Calculated properties

crystal  space group  case  method  result
VMnNi₂Sb₂  P-4m2  transition: Curie  PBE force theorem  Curie-Weiss temperature by the force theorem 487 K; magnon bandwidth by the force theorem 250 meV; spin-wave stiffness by the force theorem 343 meV Å²
BaSrBi  I4/mmm  -  r²SCAN  density 5.60 g/cm³; energy above competing phases -15 meV/atom; cohesive energy 3.05 eV/atom; states at Fermi level 0.20 per eV per atom
HgZnO2  P3m1  (11-20) surface, 5.1 Å film  PBE  mean distance to the nearest neighbour 1.921 Å; distance between the film's outermost nuclei 3.759 Å; shortest distance between two atoms 1.832 Å
In₄P₃As  P-4m2  -  PBEsol  bulk modulus 64 GPa
LiSi₆S  R-3m  -  r²SCAN  density 2.21 g/cm³; energy above competing phases 39 meV/atom; cohesive energy 4.41 eV/atom
Rb₂Ge₂Si₂O₇  P-3m1  -  G0W0 with the Bethe-Salpeter equation (from r2SCAN)  energy of the lowest direct exciton by G0W0 and the Bethe-Salpeter equation 5.24 eV; calculated binding energy of the exciton that the optical gap counts 0.88 eV
K2MgCl4  I4/mmm  -  DD-RSH-CAM  calculated excess of the least direct gap over the band gap by DD-RSH-CAM 0.26 eV
Zr2Al  Fddd  -  PBE  formation energy -0.26 eV/atom